With r2SCAN+rVV10, we obtain for TaFeSe3 (P2_1/m) a crystallographic density Dx of 7.19 g/cm3. With r2SCAN, we obtain for Ir2NbYSb2 (Pmn2_1) a longitudinal e_max of 0.32 C/m2, an effective d33 along the optimum direction of 1.7 pC/N, a maximum shear piezoelectric coefficient d of 2.8 pC/N, a hydrostatic d coefficient magnitude of 1.3 pC/N, a maximum g33 over all directions of 8.4 mV m/N and a square of the maximum thickness-mode electromechanical coupling factor of 0.2 %. Calculations on CrF5 (Pnma) with r2SCAN+U+rVV10 yield a me* of 49.00 m_e. With r2SCAN+U, we obtain for MgCoZrP3O12 (R3c) a r2SCAN+U BTE phonon MFP at 50% thermal conductivity accumulation at 300 K of 5.0 nm and a 4-phonon to total scattering rate ratio τ_4ph⁻¹/τ_tot⁻¹ for heat-carrying modes (phonon BTE, r2SCAN+U, 300 K) of 19.5 %. With r2SCAN+rVV10, we obtain for CsErS2 (P63/mmc) an average volume of cesium atoms by Bader partitioning of 34.2 Å^3, an average volume of erbium atoms by Bader partitioning of 15.0 Å^3 and an average volume of sulfur atoms by Bader partitioning of 31.1 Å^3. With r2SCAN, we obtain for Pt2Mg3 (C2/m) a Pt 5d electron count per atom (filled states) of 9.5 and a centroid of the occupied Pt 5d PDOS (EF = 0) of -3.28 eV. With SG4, we obtain for Y6CSb2S3 (C2/m) a calculated band gap Eg of 0.0 eV. Calculations on cubic Y2O3(110) on top of bcc W(110) with r2SCAN+rVV10 (remark: this method missed its lab check) yield an out-of-plane high-frequency dielectric constant of the film of 3.78.